Calculations on PrBr3 (praseodymium tribromide) in P6_3/m, hexagonal with r2SCAN+rVV10 yield a Pugh ratio (K/G) of 1.98, a longitudinal wave velocity of 3.36 km s⁻¹, a transverse sound velocity of 1.85 km s⁻¹, an average acoustic velocity of 2.06 km s⁻¹, a Debye temperature θD of 197 K and a lower limit of lattice thermal conductivity of 0.40 W/m·K.